- Ta3Zn3N (space group Fd-3m): the bands' velocities (r²SCAN, with PBEsol's spin-orbit correction) plasma energy in r2SCAN, with any correction for spin-orbit coupling 1.76 eV
- MoTa4C4 (space group I4/m, no. 87): the bands' velocities (r²SCAN, with PBEsol's spin-orbit correction) plasma energy in r2SCAN, with any correction for spin-orbit coupling 3.80 eV
- Ta2Ti3B6 (space group Cmmm, no. 65): the bands' velocities (r²SCAN, with PBEsol's spin-orbit correction) plasma energy in r2SCAN, with any correction for spin-orbit coupling 4.26 eV